Crystal & Symmetry & Theory & Volume [Å³ per atom] \\
\hline
rhombohedral ZnGa₁₂Al₆ & R3̄ & r2SCAN & 17.8 \\